## Pnma LaYO3(100)/Im-3m Fe(100) stack
r2SCAN+rVV10 results
remark: this method missed its lab check
normal component of the film's electronic dielectric tensor: 4.32

## Pmc2_1 ScAlN2(110)/Pm-3m NiAl(110) stack
r2SCAN+rVV10 results
remark: this method missed its lab check
normal component of the film's electronic dielectric tensor: 5.37